First-principles data

Cs2HI (R-3m)
functional: r2SCAN+rVV10
energy above hull: 56 meV/atom
cohesive energy: 2.33 eV/atom
density: 3.81 g/cm³
formation energy with spin-orbit coupling: -0.989 eV/atom

Fr3Br2Cl (P-3m1)
functional: r2SCAN+rVV10
energy above hull: 54 meV/atom
density: 4.99 g/cm³
formation energy with spin-orbit coupling: -2.031 eV/atom

C12H8N2O5 (C2/c)
functional: r2SCAN+rVV10
energy above hull: 482 meV/atom
cohesive energy: 5.11 eV/atom
density: 1.61 g/cm³

C₅H₂BrI₂N (Pnma)
functional: r2SCAN+rVV10
energy above hull: 377 meV/atom
cohesive energy: 4.56 eV/atom
density: 3.45 g/cm³
formation energy with spin-orbit coupling: 0.204 eV/atom

K₃Np(PO₄)₂ (P2₁/m)
functional: DFT-r2SCAN
energy above hull: 0.0 meV/atom
cohesive energy: 5.35 eV/atom
density: 4.48 g/cm³
formation energy with spin-orbit coupling: -2.730 eV/atom

ZnInCrSe₄ (Imma)
functional: DFT-r2SCAN
energy above hull: 43 meV/atom
cohesive energy: 3.26 eV/atom
density: 5.68 g/cm³

rock-salt CaSe (Fm-3m)
functional: r2SCAN+rVV10
energy above hull: 0.0 meV/atom
cohesive energy: 4.79 eV/atom
density: 3.83 g/cm³
observed: cohesive energy = 776 kJ/mol (heats of formation), density = 3.8 g/cm³

CuMgPdO₄ (Imma)
functional: r2SCAN+U
energy above hull: 23 meV/atom
density: 5.56 g/cm³

PaBr₂Cl (Imm2)
functional: r2SCAN+rVV10
energy above hull: 47 meV/atom
cohesive energy: 4.56 eV/atom
density: 5.89 g/cm³
formation energy with spin-orbit coupling: -1.751 eV/atom

Fe₂(OH)₃Cl (P2₁/c)
functional: r2SCAN+U
energy above hull: 0.0 meV/atom
density: 3.19 g/cm³

GaSbO₄ (Cmmm)
functional: DFT-r2SCAN
energy above hull: 0.0 meV/atom
cohesive energy: 4.59 eV/atom
density: 6.56 g/cm³
formation energy with spin-orbit coupling: -1.787 eV/atom
observed: GaSbO4 (rutile, P42/mnm): density = 6.54 g/cm³

RbPuTe₂ (R3̄m)
functional: r2SCAN+rVV10
energy above hull: 0.0 meV/atom
cohesive energy: 3.84 eV/atom
density: 6.29 g/cm³
formation energy with spin-orbit coupling: -1.429 eV/atom

MgPdTe (C2)
functional: DFT-r2SCAN
energy above hull: 83 meV/atom
cohesive energy: 3.39 eV/atom
density: 6.72 g/cm³
formation energy with spin-orbit coupling: -0.690 eV/atom

Rb₃AcNp₂O₉ (P3̄m1)
functional: DFT-r2SCAN
energy above hull: 23 meV/atom
cohesive energy: 5.59 eV/atom
density: 7.05 g/cm³
formation energy with spin-orbit coupling: -2.952 eV/atom

RaCaMgAs₂ (Cmc2₁)
functional: r2SCAN+rVV10
energy above hull: 0.0 meV/atom
cohesive energy: 3.63 eV/atom
density: 5.05 g/cm³
formation energy with spin-orbit coupling: -1.262 eV/atom

Zr(AsO₄)F (C2/m)
functional: DFT-r2SCAN
energy above hull: 0.0 meV/atom
cohesive energy: 5.58 eV/atom
density: 4.55 g/cm³

C₁₄H₁₂F₂MnO₆ (P2₁/c)
functional: r2SCAN+rVV10
energy above hull: 206 meV/atom
cohesive energy: 5.12 eV/atom
density: 1.83 g/cm³

La₂P₃N₇ (C2/c)
functional: DFT-r2SCAN
energy above hull: 0.0 meV/atom
cohesive energy: 5.55 eV/atom
density: 5.23 g/cm³

BaCaMgSbP (Cmc21)
functional: r2SCAN+rVV10
energy above hull: 21 meV/atom
cohesive energy: 3.72 eV/atom
density: 3.92 g/cm³
formation energy with spin-orbit coupling: -1.201 eV/atom

CaAl₂SiO₆ (Cc)
functional: DFT-r2SCAN
energy above hull: 56 meV/atom
cohesive energy: 6.35 eV/atom
density: 3.44 g/cm³
observed: CaAl2SiO6 (pyroxene, C2/c): density = 3.36 g/cm³

Cu₂FeInS₄ (I4̄2m)
functional: DFT-r2SCAN
energy above hull: 21 meV/atom
cohesive energy: 3.90 eV/atom
density: 4.50 g/cm³

β-Ba(OH)₂
functional: DFT-r2SCAN
energy above hull: 0.0 meV/atom
cohesive energy: 4.42 eV/atom
density: 4.58 g/cm³
observed: density = 4.495 g/cm³ (monoclinic)

CrP₄O₁₁ (P2₁/c)
functional: r2SCAN+U
energy above hull: 73 meV/atom
density: 2.64 g/cm³

Ra4CaCu2O6(CO3) (Amm2)
functional: DFT-r2SCAN
energy above hull: 0.0 meV/atom
cohesive energy: 5.11 eV/atom
density: 7.14 g/cm³
formation energy with spin-orbit coupling: -2.231 eV/atom

Rb₃K₃CrBr₈ (C2/m)
functional: r2SCAN+U+rVV10
energy above hull: 40 meV/atom
density: 3.09 g/cm³

Mn₆O₇F₅ (Cm)
functional: r2SCAN+U
energy above hull: 27 meV/atom
density: 4.51 g/cm³

Li₄SmTb₃Se₈ (R3̄m)
functional: DFT-r2SCAN
energy above hull: 1 meV/atom
density: 5.67 g/cm³

Rb₄PbBr₆ (R3̄c)
functional: r2SCAN+rVV10
energy above hull: 0.0 meV/atom
cohesive energy: 3.14 eV/atom
density: 4.15 g/cm³
formation energy with spin-orbit coupling: -1.725 eV/atom

Ho₃Co₁₁B₄ (P6/mmm)
functional: DFT-r2SCAN
energy above hull: 33 meV/atom
density: 9.39 g/cm³
net moment without 4f moments: 10.40 μB per formula unit

CsRb₂BP₂ (C2/c)
functional: r2SCAN+rVV10
energy above hull: 1 meV/atom
cohesive energy: 3.20 eV/atom
density: 3.14 g/cm³

Cs₃MgH₅ (I4/mcm)
functional: DFT-r2SCAN
energy above hull: 0.0 meV/atom
cohesive energy: 2.03 eV/atom
density: 3.21 g/cm³

cubic CaTa₂O₆
functional: DFT-r2SCAN
energy above hull: 87 meV/atom
cohesive energy: 7.10 eV/atom
density: 7.02 g/cm³
formation energy with spin-orbit coupling: -3.200 eV/atom